Compound  Space group  Method  Result
CaY2Pt2  P4/mbm  r2SCAN  yttrium 4d occupation number per atom 2.0; barycentre of the filled part of the Y 4d band referenced to the Fermi energy -2.54 eV; platinum 5d occupation number per atom 9.1; barycentre of the filled part of the Pt 5d band referenced to the Fermi energy -3.43 eV
Cs4Bi2O5  Cm, no. 8  r2SCAN+rVV10  cesium 5p occupation number per atom 5.9; occupied Cs 5p band center relative to the valence band maximum -7.35 eV; bismuth 6s occupation number per atom 1.4; occupied Bi 6s band center relative to the valence band maximum -8.23 eV; bismuth 6p occupation number per atom 1.8; occupied Bi 6p band center relative to the valence band maximum -2.41 eV
Ca2Ag3Ga  Cm  r2SCAN  silver 4d occupation number per atom 9.9; barycentre of the filled part of the Ag 4d band referenced to the Fermi energy -5.01 eV; gallium 4s occupation number per atom 1.6; barycentre of the filled part of the Ga 4s band referenced to the Fermi energy -6.18 eV; gallium 4p occupation number per atom 3.1; barycentre of the filled part of the Ga 4p band referenced to the Fermi energy -1.95 eV
Ba2AgIn3Ga4  P-4m2, no. 115  r2SCAN  barium 5p occupation number per atom 5.9; barycentre of the filled part of the Ba 5p band referenced to the Fermi energy -13.77 eV; silver 4d occupation number per atom 9.8; barycentre of the filled part of the Ag 4d band referenced to the Fermi energy -4.79 eV; indium 5s occupation number per atom 1.1; barycentre of the filled part of the In 5s band referenced to the Fermi energy -5.89 eV
NbVO4  I4_1md, no. 109  r2SCAN+U  niobium 4d occupation number per atom 2.5; occupied Nb 4d band center relative to the valence band maximum -5.50 eV; vanadium 3d occupation number per atom 3.1; occupied V 3d band center relative to the valence band maximum -2.29 eV; oxygen 2p occupation number per atom 4.9; occupied O 2p band center relative to the valence band maximum -4.18 eV
Hf5Si3  P6_3/mcm, no. 193  r2SCAN  hafnium 5d occupation number per atom 3.2; barycentre of the filled part of the Hf 5d band referenced to the Fermi energy -2.29 eV; silicon 3p occupation number per atom 3.0; barycentre of the filled part of the Si 3p band referenced to the Fermi energy -3.21 eV
quadruple perovskite ErCu3Fe4O12  -  r2SCAN+U  erbium 5d occupation number per atom 1.1; occupied Er 5d band center relative to the valence band maximum -3.25 eV; copper 3d occupation number per atom 9.1; occupied Cu 3d band center relative to the valence band maximum -3.97 eV; iron 3d occupation number per atom 5.6; occupied Fe 3d band center relative to the valence band maximum -5.52 eV
Fe2GeO5  P-1, no. 2  r2SCAN+U  iron 3d occupation number per atom 5.6; occupied Fe 3d band center relative to the valence band maximum -5.95 eV; germanium 4s occupation number per atom 0.5; occupied Ge 4s band center relative to the valence band maximum -7.90 eV; germanium 4p occupation number per atom 0.9; occupied Ge 4p band center relative to the valence band maximum -4.72 eV
Ca2Ni4InGe3  P-4m2, no. 115  r2SCAN  nickel 3d occupation number per atom 8.9; barycentre of the filled part of the Ni 3d band referenced to the Fermi energy -1.90 eV; indium 5s occupation number per atom 1.3; barycentre of the filled part of the In 5s band referenced to the Fermi energy -6.02 eV; indium 5p occupation number per atom 2.4; barycentre of the filled part of the In 5p band referenced to the Fermi energy -3.46 eV
C15H19IN2O2S  P-1, no. 2  r2SCAN+rVV10  nitrogen 2p occupation number per atom 3.3; occupied N 2p band center relative to the valence band maximum -6.43 eV; sulfur 3p occupation number per atom 1.4; occupied S 3p band center relative to the valence band maximum -7.88 eV; iodine 5p occupation number per atom 5.7; occupied I 5p band center relative to the valence band maximum -0.40 eV
GdCo2B2C  I4/mmm, no. 139  r2SCAN  boron 2p occupation number per atom 2.6; barycentre of the filled part of the B 2p band referenced to the Fermi energy -4.31 eV; carbon 2p occupation number per atom 3.3; barycentre of the filled part of the C 2p band referenced to the Fermi energy -4.48 eV
Bi2Cu2ScO4Se2  I4/mmm  r2SCAN+rVV10  scandium 3d occupation number per atom 1.1; barycentre of the filled part of the Sc 3d band referenced to the Fermi energy -4.11 eV; oxygen 2p occupation number per atom 5.0; barycentre of the filled part of the O 2p band referenced to the Fermi energy -3.85 eV; selenium 4p occupation number per atom 4.8; barycentre of the filled part of the Se 4p band referenced to the Fermi energy -3.41 eV
Mg3Au2  P-3m1  r2SCAN  gold 5d occupation number per atom 9.8; barycentre of the filled part of the Au 5d band referenced to the Fermi energy -5.04 eV
Ba2Ag2SbP  P-6m2, no. 187  r2SCAN+rVV10  barium 5p occupation number per atom 6.0; occupied Ba 5p band center relative to the valence band maximum -14.07 eV; silver 4d occupation number per atom 9.9; occupied Ag 4d band center relative to the valence band maximum -5.37 eV; antimony 5s occupation number per atom 1.7; occupied Sb 5s band center relative to the valence band maximum -9.56 eV
Y8P3NS3  R-3m, no. 166  r2SCAN  yttrium 4d occupation number per atom 1.9; barycentre of the filled part of the Y 4d band referenced to the Fermi energy -3.04 eV; phosphorus 3p occupation number per atom 3.9; barycentre of the filled part of the P 3p band referenced to the Fermi energy -3.26 eV; nitrogen 2p occupation number per atom 4.2; barycentre of the filled part of the N 2p band referenced to the Fermi energy -3.65 eV
Ba10Al3Ge7  P63/mcm  r2SCAN  germanium 4p occupation number per atom 3.9; barycentre of the filled part of the Ge 4p band referenced to the Fermi energy -1.36 eV
Sc2NiSn6  Cmmm  r2SCAN  tin 5p occupation number per atom 2.7; barycentre of the filled part of the Sn 5p band referenced to the Fermi energy -3.31 eV
LaSi3N5  P2_12_12_1, no. 19  r2SCAN  lanthanum 5d occupation number per atom 1.2; occupied La 5d band center relative to the valence band maximum -2.33 eV; lanthanum 4f occupation number per atom 0.2; occupied La 4f band center relative to the valence band maximum -1.58 eV; silicon 3p occupation number per atom 1.1; occupied Si 3p band center relative to the valence band maximum -4.88 eV
La3YIn12  P4/mmm, no. 123  r2SCAN  lanthanum 5d occupation number per atom 2.5; barycentre of the filled part of the La 5d band referenced to the Fermi energy -2.07 eV; lanthanum 4f occupation number per atom 0.1; barycentre of the filled part of the La 4f band referenced to the Fermi energy -1.13 eV; yttrium 4d occupation number per atom 2.3; barycentre of the filled part of the Y 4d band referenced to the Fermi energy -2.05 eV
C12H12CdCl2N4  P-1, no. 2  r2SCAN+rVV10  hydrogen 1s occupation number per atom 0.6; occupied H 1s band center relative to the valence band maximum -5.65 eV; chlorine 3p occupation number per atom 5.7; occupied Cl 3p band center relative to the valence band maximum -1.72 eV
Rb4U3PuO12  C2/m, no. 12  r2SCAN+U  plutonium 6d occupation number per atom 1.4; occupied Pu 6d band center relative to the valence band maximum -3.52 eV; plutonium 5f occupation number per atom 4.8; occupied Pu 5f band center relative to the valence band maximum -1.65 eV; oxygen 2p occupation number per atom 4.7; occupied O 2p band center relative to the valence band maximum -2.71 eV
Ir2InB2  Fddd, no. 70  r2SCAN  iridium 5d occupation number per atom 7.9; barycentre of the filled part of the Ir 5d band referenced to the Fermi energy -4.29 eV; indium 5s occupation number per atom 1.0; barycentre of the filled part of the In 5s band referenced to the Fermi energy -6.58 eV; indium 5p occupation number per atom 1.7; barycentre of the filled part of the In 5p band referenced to the Fermi energy -4.83 eV
NaPu5Br12  C2/m, no. 12  r2SCAN+rVV10  plutonium 6d occupation number per atom 1.3; plutonium 5f occupation number per atom 5.8; barycentre of the filled part of the Pu 5f band referenced to the Fermi energy -0.65 eV; bromine 4p occupation number per atom 5.3; barycentre of the filled part of the Br 4p band referenced to the Fermi energy -5.15 eV
RhPt12Sb3  P4/mmm, no. 123  r2SCAN  antimony 5p occupation number per atom 3.0; barycentre of the filled part of the Sb 5p band referenced to the Fermi energy -5.80 eV
Hf2Ni6Ga  P-3m1, no. 164  r2SCAN  hafnium 5d occupation number per atom 3.1; barycentre of the filled part of the Hf 5d band referenced to the Fermi energy -2.90 eV; nickel 3d occupation number per atom 8.8; barycentre of the filled part of the Ni 3d band referenced to the Fermi energy -2.17 eV; gallium 4s occupation number per atom 1.2; barycentre of the filled part of the Ga 4s band referenced to the Fermi energy -7.87 eV
Bi(BF4)3  P63/m  r2SCAN  bismuth 6s occupation number per atom 1.9; occupied Bi 6s band center relative to the valence band maximum -6.84 eV; bismuth 6p occupation number per atom 0.9; occupied Bi 6p band center relative to the valence band maximum -4.86 eV; boron 2p occupation number per atom 0.8; occupied B 2p band center relative to the valence band maximum -4.48 eV
CaNi2PaO6  P2_1, no. 4  r2SCAN+U  nickel 3d occupation number per atom 8.1; occupied Ni 3d band center relative to the valence band maximum -3.29 eV; protactinium 6d occupation number per atom 1.6; occupied Pa 6d band center relative to the valence band maximum -3.74 eV; protactinium 5f occupation number per atom 1.5; occupied Pa 5f band center relative to the valence band maximum -2.18 eV
SrMgAg4In2  R-3m, no. 166  r2SCAN  silver 4d occupation number per atom 9.8; barycentre of the filled part of the Ag 4d band referenced to the Fermi energy -5.24 eV; indium 5s occupation number per atom 1.5; barycentre of the filled part of the In 5s band referenced to the Fermi energy -5.70 eV; indium 5p occupation number per atom 3.0; barycentre of the filled part of the In 5p band referenced to the Fermi energy -2.44 eV
Ba2Ga3Al5  Ibam, no. 72  r2SCAN  aluminum 3p occupation number per atom 2.2; barycentre of the filled part of the Al 3p band referenced to the Fermi energy -3.26 eV
Ba8P3NCl4  R-3m  r2SCAN+rVV10  barium 5p occupation number per atom 6.0; occupied Ba 5p band center relative to the valence band maximum -12.82 eV; phosphorus 3p occupation number per atom 4.9; occupied P 3p band center relative to the valence band maximum -0.51 eV; nitrogen 2p occupation number per atom 4.8; occupied N 2p band center relative to the valence band maximum -0.20 eV
NiZnGa  Pmmm, no. 47  r2SCAN  nickel 3d occupation number per atom 9.0; barycentre of the filled part of the Ni 3d band referenced to the Fermi energy -2.40 eV; zinc 3d occupation number per atom 10; barycentre of the filled part of the Zn 3d band referenced to the Fermi energy -7.53 eV; gallium 4s occupation number per atom 1.2; barycentre of the filled part of the Ga 4s band referenced to the Fermi energy -7.22 eV
Na2VF5  C2/c  r2SCAN+U  vanadium 3d occupation number per atom 2.9; occupied V 3d band center relative to the valence band maximum -2.29 eV; fluorine 2p occupation number per atom 5.7; occupied F 2p band center relative to the valence band maximum -4.59 eV